r2SCAN gives BaPtZn₂ (Cmcm) a formation energy from the elements of -0.60 eV atom⁻¹.
LDA gives Fe₆InGaB (P6̄) (ferromagnetic) (remark: doubtful: it includes the strain energy of another functional's geometry) a formation energy from the elements of -0.01 eV atom⁻¹.
HSE06 predicts that Y13HfGe7Se7 (P-1) has a formation energy from the elements of -1.55 eV atom⁻¹.
r2SCAN gives BaAu₂Al₂ (I4/mmm) a formation energy from the elements of -0.58 eV atom⁻¹.
LDA gives SnGe₃S₂Se₆ (Pm) a formation energy from the elements of -0.22 eV atom⁻¹.
rev-vdW-DF2 predicts that NOF (P2₁2₁2₁) has a formation energy from the elements of -0.54 eV atom⁻¹.
rVV10 gives TiMoN (P4/nmm) a formation energy from the elements of -1.07 eV atom⁻¹.
r2SCAN gives SrRuIrAs2 (I-4m2) a formation energy from the elements of -0.77 eV atom⁻¹.
PET-OMat-S (machine-learned potential) predicts that RuRhGa2 (P4/mmm) has a formation energy from the elements of -0.50 eV atom⁻¹.
r2SCAN gives AgHg₂InSe₃S (Cm) a formation energy from the elements of -0.38 eV atom⁻¹.
r²SCAN+rVV10 predicts that C₁₃H₇Cl₂FO₂ (P2₁) has a formation energy from the elements of -0.24 eV atom⁻¹.
r2SCAN predicts that MgHf2O5 (Cmcm) has a formation energy from the elements of -3.55 eV atom⁻¹.
r2SCAN gives LaMn2AlGaC (P4mm) (remark: doubtful) a formation energy from the elements of -0.35 eV atom⁻¹.
r²SCAN+rVV10 predicts that Tl₃CrNp₂Te₆ (C2/m) has a formation energy from the elements of -0.77 eV atom⁻¹.
r²SCAN+rVV10 predicts that Ge2Te (Cmcm) has a formation energy from the elements of 0.00 eV atom⁻¹.
r2SCAN predicts that La₂PtCu (P2₁/m) has a formation energy from the elements of -0.73 eV atom⁻¹.
r2SCAN gives CaBi₂O₅ (P2₁/c) a formation energy from the elements of -1.56 eV atom⁻¹.
r²SCAN+rVV10 predicts that La₄As₂Cl₃ (P3̄m1) has a formation energy from the elements of -2.15 eV atom⁻¹.
r2SCAN predicts that CsNaPtF6 (P312) has a formation energy from the elements of -2.33 eV atom⁻¹.
r2SCAN predicts that CaCo2GeAs (I4mm) has a formation energy from the elements of -0.51 eV atom⁻¹.
r²SCAN+U predicts that CaCrF₄ (I4/mcm) has a formation energy from the elements of -3.50 eV atom⁻¹.
LDA gives lacunar spinel AlV₄S₈ (F4̄3m) a formation energy from the elements of -1.11 eV atom⁻¹.
r2SCAN gives FeP3 (P-1) a formation energy from the elements of -0.36 eV atom⁻¹.
r2SCAN predicts that RuAgZn (P4/nmm) has a formation energy from the elements of -0.05 eV atom⁻¹.
r2SCAN predicts that CrMn₂Fe (P4/mmm) has a formation energy from the elements of 0.05 eV atom⁻¹.
PBEsol gives Os₂BC (P6̄m2) a formation energy from the elements of 0.28 eV atom⁻¹.
r2SCAN gives CsHgAsO₄ (P1̄) a formation energy from the elements of -1.33 eV atom⁻¹.
r2SCAN gives Mg₃RhIn₃ (C2/m) a formation energy from the elements of -0.26 eV atom⁻¹.
r²SCAN+rVV10 predicts that Cs₈HgTl₄In₆ (R3̄) (nonmagnetic calculation) has a formation energy from the elements of -0.25 eV atom⁻¹.
r2SCAN gives Cu₄AgSn (F4̄3m) a formation energy from the elements of 0.05 eV atom⁻¹.
r2SCAN predicts that Sr3NiZn2Sb4 (P-1) has a formation energy from the elements of -0.76 eV atom⁻¹.
PET-MAD-S 1.6 (machine-learned potential) predicts that In6AsP2Sb3 (C2/m) has a formation energy from the elements of -0.07 eV atom⁻¹.